Calculated properties

| crystal | space group | theory | result |
|---|---|---|---|
| SrReN3 | C2/c | r2SCAN meta-GGA | unit cell volume (Z = 8) 675.6 Å³ |
| Ti8O13 | R-3 | r2SCAN+U | cell volume (hexagonal axes, 63 atoms) 759.2 Å³ |
| NbTa2 | Cmme | r2SCAN meta-GGA | unit cell volume 216.5 Å³; number of atoms in the cell 12; volume per atom 18.04 Å³ |
| NpTe3 | Cmcm | r2SCAN+rVV10 | volume of the conventional unit cell 493.6 Å³; number of atoms in the cell 16 |